Computed values

1. Ag₂GeSe₂S in Cmc2₁, #36: r²SCAN+SOC valence spin splitting 12 meV, valence spin splitting coefficient α 0.09 eV Å, conduction spin splitting 3 meV, conduction spin splitting coefficient α 0.27 eV Å
2. NaLi₂CuBr₄ in I4̄2m, #121: r²SCAN+SOC valence spin splitting 0.00 meV, conduction spin splitting 0.00 meV